| Compound | Space group | Functional | CIE L* | a* value | b* | Metric chroma C*_ab |
|---|---|---|---|---|---|---|
| Sc4Ir7Si6 | Im-3m | r2SCAN meta-GGA | 76 | -4 | -1 | 4 |
| BaCu2As2 | I4/mmm | r2SCAN meta-GGA | 63 | 1 | 4 | 4 |
| Hf4Ni3Rh | Pmm2 | r2SCAN meta-GGA | 78 | 0.00 | 5 | 5 |
| CeMnH5 | Cmcm | r2SCAN meta-GGA | 56 | -3 | -3 | 5 |